- CaClHO in #186, substitutional S impurity at the Cl site, defect formation energy minimized over growth conditions: r²SCAN with HSE06 band edges (remark: further charges may be stable) defect formation energy with EF halfway between the VBM and CBM 1.12 eV
- Ba2O6SnTi in #225, substitutional Sb impurity at the Sn site, defect formation energy minimized over growth conditions: r²SCAN with HSE06 band edges defect formation energy with EF halfway between the VBM and CBM -0.86 eV
- Cu2GeHgSe2Te2 in #5, Cu vacancy, defect formation energy minimized over growth conditions: r²SCAN+rVV10 with HSE06 band edges defect formation energy with EF halfway between the VBM and CBM 0.18 eV
- Y6MoO12 in R-3, Y vacancy, in the growth that favours it most: r²SCAN with HSE06 band edges (remark: further charges may be stable) defect formation energy with EF halfway between the VBM and CBM 4.68 eV
- chalcostibite CuS2Sb in #62, Sb self-interstitial, defect formation energy minimized over growth conditions: r²SCAN+rVV10 with HSE06 band edges (remark: further charges may be stable) defect formation energy with EF halfway between the VBM and CBM 2.54 eV
- SrTe3O8 in P42/m, Te vacancy, site 4j at 0.44 0.22 0, in the growth that favours it most: r²SCAN with HSE06 band edges (remark: further charges may be stable) defect formation energy with EF halfway between the VBM and CBM 4.38 eV
- AuBaLaSe2Te in #63, Se-on-Te antisite, defect formation energy minimized over growth conditions: r²SCAN+rVV10 with HSE06 band edges defect formation energy with EF halfway between the VBM and CBM -0.04 eV
- Fe2MoP12 in #60, P vacancy, 8d site (0.17, 0.02, 0.8), growth conditions most favorable to the defect: r²SCAN with HSE06 band edges defect formation energy with EF halfway between the VBM and CBM 2.78 eV
- BaO4Sr3 in #65, substitutional La impurity at the Sr site, 2b lattice site, (x, y, z) = (0.5, 0, 0), growth limit where this defect forms most easily: r²SCAN with HSE06 band edges defect formation energy with EF halfway between the VBM and CBM -1.73 eV
- Ca2N2Zn in #139, Zn vacancy, defect formation energy minimized over growth conditions: r²SCAN with HSE06 band edges defect formation energy with EF halfway between the VBM and CBM 1.63 eV
- La3Mo4O16F in P-1, Mg on La's site, site 2i at 0.22 0.72 0.38, in the growth that favours it most: r²SCAN with HSE06 band edges (remark: further charges may be stable) defect formation energy with EF halfway between the VBM and CBM 1.73 eV
- AlInP2 in #115, Al self-interstitial, defect formation energy minimized over growth conditions: r²SCAN with HSE06 band edges (remark: further charges may be stable) defect formation energy with EF halfway between the VBM and CBM 3.36 eV
- BaCuScSeTe2 in #63, substitutional F impurity at the Se site, defect formation energy minimized over growth conditions: r²SCAN+rVV10 with HSE06 band edges (remark: further charges may be stable) defect formation energy with EF halfway between the VBM and CBM 1.72 eV
- Ir3Si5 in #14, substitutional Sb impurity at the Si site, crystallographic site 4e at (0.45, 0.22, 0.31), synthesis conditions most favoring the defect: r²SCAN with HSE06 band edges (remark: further charges may be stable) defect formation energy with EF halfway between the VBM and CBM 1.24 eV
- In3AlN4 in Cm, interstitial H, in the growth that favours it most: r²SCAN with HSE06 band edges defect formation energy with EF halfway between the VBM and CBM 0.49 eV
- AsCaFMgO4 in #15, substitutional Mo impurity at the As site, defect formation energy minimized over growth conditions: r²SCAN with HSE06 band edges defect formation energy with EF halfway between the VBM and CBM -0.14 eV